According to SevenNet-0 (machine-learned potential), B1 ZrN has a conventional cell volume of 98.34 Å³, a number of atoms in the cell of 8 and a volume per atom of 12.29 Å³.
According to DFT-PBE, Zn<sub>6</sub>S<sub>5</sub>Te [P3m1] has a conventional cell volume of 259.1 Å³ and a number of atoms in the cell of 12.
According to r2SCAN+rVV10, CrSe<sub>2</sub> [Pa-3] has a conventional cell volume (Z = 4) of 226.1 Å³.
At the DFT-PBEsol level, Sr<sub>2</sub>AuAs [Fm-3m] shows a conventional cell volume (16 atoms) of 424.8 Å³.
According to r2SCAN+rVV10, PbSnO2 [Pmmn] has a conventional cell volume (Z = 2) of 166.2 Å³.
According to PET-OMat-S (machine-learned potential), Ba2CdIn7 [P-4m2] has a conventional cell volume (Z = 1) of 310.1 Å³.
At the DFT-r2SCAN level, Tl<sub>3</sub>ScCl<sub>6</sub> [Fm-3m] shows a conventional cell volume (40 atoms) of 1299 Å³.
According to DFT-r2SCAN, PdPt4 [R-3m] has a conventional cell volume (hexagonal axes, 30 atoms) of 456.9 Å³.